Simulation summary

r2SCAN meta-GGA predicts that tetragonal La$_2$NiIrGa intermetallic (P4/nmm) has a (ρλ)_max (worst transport axis) of 46.4 ×10⁻¹⁶ Ω m². r2SCAN meta-GGA gives orthorhombic strontium nickel arsenide (SrNi$_4$As$_2$) (Cmmm) an unscreened Drude plasma frequency ħω_p of 3.82 eV, a lowest bare plasma energy over all polarisations of 3.57 eV, a lowest plasmon excitation energy of 15.48 eV, a −Re(ε)/Im(ε) at a wavelength of 633 nm of 0.32, a total solar absorptance of an opaque surface of 42 % and a daylight transmittance of a 10 nm film of 34 %. r2SCAN meta-GGA predicts that monoclinic TiGeO$_4$ (P2$_1$/c) (300 K) has an isochoric heat capacity per unit volume of 3.01 MJ/(m³ K) and a cubic-to-harmonic force ratio in percent at classical thermal displacements of 13. r²SCAN+rVV10 with HSE06 band edges predicts that a calcium monophosphide (10-10)/thorium dioxide (110) stack has a valence-band edge of CaP above that of ThO$_2$ of 3.72 eV and a conduction-band edge of CaP above that of ThO$_2$ of -1.28 eV. r²SCAN+U+rVV10 gives trigonal cobalt hafnium bromide (CoHfBr$_6$) (P-31c) an E(VB) − E(VB−1) in the spin channel of the valence-band maximum of 0.00 eV. r2SCAN meta-GGA gives BaSr3O4 (Pm-3m) an α$_e$ of 2.95, an electron polaron binding energy of 159 meV, a polaron-renormalized electron effective mass of 1.0 m_0, a hole Fröhlich coupling constant of 5.10, a hole-polaron binding energy E$_b$ of 285 meV and a ⟨ħω_LO⟩ of 52 meV. r²SCAN+rVV10, against HSE06's band edges predicts that P on Te's site in MgCdTe2 (P-4m2) has an acceptor energy level E$_A$ measured from the top of the valence band of 0.47 eV and a min(E$_T$ − E$_V$, E$_C$ − E$_T$) for the deepest defect level of 0.47 eV. r2SCAN meta-GGA gives orthorhombic sodium magnesium ruthenium hydride (Na$_2$Mg$_2$RuH$_8$) (Pbam) a vibrational frequency with the highest IR intensity of 1408 cm^-1, an integrated IR intensity (strongest peak) of 2198 km/mol, a total infrared absorption intensity of 11956 km/mol and a wavenumber of the highest-lying longitudinal polar phonon of 1754 cm^-1.